DFT results

Compound & Space group & Method & Remark & Result \\
\hline
Y-Pt-In compound YPt$_2$In & P2$_1$/m, No. 11 & PET-MAD-S 1.6 (machine-learned potential) & - & cell volume (Z = 2) 161.8 Å³ \\
Ca-Hg-Pb compound CaHgPb & P6$_3$mc, No. 186 & r²SCAN+rVV10 & - & volume of the unit cell (Z = 2) 163.9 Å³; volume per atom 27.31 Å³ \\
Be$_3$HgS$_2$Te$_2$ & R3m, No. 160 & GGA-PBEsol & - & volume of the unit cell (hexagonal axes, Z = 3) 500.3 Å³ \\
indium gallium aluminum phosphide InGaAlP$_3$ & P3m1, No. 156 & PET-OMat-S (machine-learned potential) & - & unit cell volume 135.9 Å³; number of formula units Z 1; volume per atom 22.64 Å³ \\
C9H10ClCuNO3P & P-1 & r²SCAN+rVV10 & - & unit cell volume 557.4 Å³; number of formula units Z 2; volume per atom 10.72 Å³ \\
rubidium potassium copper oxide Rb$_2$KCuO$_2$ & Pnnm, No. 58 & r2SCAN meta-GGA & - & unit cell volume (12 atoms) 272.8 Å³ \\
hafnium rhodium arsenide HfRhAs & Pnma, No. 62 & r2SCAN meta-GGA & - & volume of the conventional unit cell (12 atoms) 194.1 Å³; volume per atom 16.17 Å³ \\
Co3Pd5 & Cmmm & r2SCAN meta-GGA & - & volume of the conventional unit cell (16 atoms) 219.7 Å³ \\
Bi$_2$YO$_4$I & P4/mmm, No. 123 & r2SCAN meta-GGA & - & cell volume V 148.0 Å³; number of formula units Z 1 \\
La-Ir-Rh-Hg compound La$_2$IrRh$_2$Hg & C2/m, No. 12 & r2SCAN meta-GGA & - & unit-cell volume 241.6 Å³; number of atoms in the cell 12; volume per atom 20.13 Å³ \\
V2Fe3NiZn6 & I4mm & r2SCAN meta-GGA & doubtful & unit-cell volume 309.5 Å³; number of atoms in the cell 24 \\
MgLi$_2$GeSe$_4$ & I$\bar{4}$, No. 82 & r2SCAN meta-GGA & - & unit cell volume 390.8 Å³; number of atoms in the cell 16 \\
copper indium oxide Cu$_3$In$_3$O$_8$ & P$\bar{1}$, No. 2 & r²SCAN+rVV10 & - & volume of the unit cell 174.7 Å³; number of atoms in the cell 14; volume per atom 12.48 Å³ \\
LuNbO4 & I41/amd & GGA-PBEsol & - & unit cell volume 334.0 Å³; number of formula units Z 4; volume per atom 13.92 Å³ \\
CaScSn & I4/mmm & GGA-PBE & - & unit cell volume (Z = 4) 341.8 Å³; volume per atom 28.48 Å³ \\
HfMn2C2 & P-1 & r2SCAN meta-GGA & - & conventional cell volume 678.0 Å³; number of formula units Z 12 \\
MnMgSTe & P4/mmm, No. 123 & r2SCAN meta-GGA & not the ground state & unit cell volume (4 atoms) 87.47 Å³ \\
ZrSi$_3$C$_2$Ge$_2$ & R3m, No. 160 & PET-OMat-S (machine-learned potential) & - & volume of the conventional unit cell (hexagonal axes, 24 atoms) 365.7 Å³ \\
Mn-Al compound MnAl$_5$ & P$\bar{6}$2m, No. 189 & r2SCAN meta-GGA & - & conventional cell volume (Z = 1) 84.27 Å³ \\
triclinic NaY₁₅In₁₅AsO₄₈ & P1, triclinic & HSE06 hybrid DFT & - & unit cell volume 1020 Å³; number of formula units Z 1; volume per atom 12.75 Å³ \\
V$_6$TeSe$_3$ & Amm2, No. 38 & r²SCAN+D3(BJ) & - & unit cell volume 339.2 Å³; number of formula units Z 2; volume per atom 16.96 Å³ \\
copper iron sulfide Cu$_3$FeS$_4$ & P$\bar{4}$3m, No. 215 & HISS & - & volume of the unit cell 156.8 Å³; number of formula units Z 1 \\
BaFe$_2$P$_2$O$_8$ & C2, No. 5 & r2SCAN meta-GGA & - & unit cell volume 375.7 Å³; number of atoms in the cell 26 \\
Al & Fm$\bar{3}$m, No. 225 & EAM (force field) & - & cell volume (4 atoms) 66.44 Å³ \\
LaHfSbO6 & P312 & r2SCAN meta-GGA & - & cell volume V (9 atoms) 129.9 Å³ \\
Zr-Ga compound ZrGa$_3$ & I4/mmm, No. 139 & r2SCAN meta-GGA & - & volume of the conventional unit cell (8 atoms) 137.4 Å³ \\
Mg2PbSiAs4 & I-4 & r²SCAN+rVV10 & - & cell volume V 414.1 Å³; number of atoms in the cell 16 \\
PbCdSSe & P$\bar{6}$m2, No. 187 & rVV10 & - & volume of the unit cell (8 atoms) 204.4 Å³ \\
cadmium zinc telluride Cd$_2$ZnTe$_3$ & Cc, No. 9 & GGA-PBEsol & - & volume of the conventional unit cell 765.8 Å³; number of atoms in the cell 24; volume per atom 31.91 Å³ \\
barium iodide BaI$_2$ & P$\bar{3}$m1, No. 164 & rev-vdW-DF2 & - & volume of the conventional unit cell (3 atoms) 152.5 Å³; volume per atom 50.82 Å³ \\
Ba-Ag-Au compound Ba$_3$Ag$_4$Au$_4$ & Immm, No. 71 & r2SCAN meta-GGA & - & cell volume V (22 atoms) 592.9 Å³; volume per atom 26.95 Å³ \\
Ba-Ag-Sn-Pb compound Ba$_2$Ag$_4$Sn$_3$Pb & P$\bar{4}$m2, No. 115 & GAM & - & unit-cell volume (Z = 1) 304.9 Å³; volume per atom 30.49 Å³ \\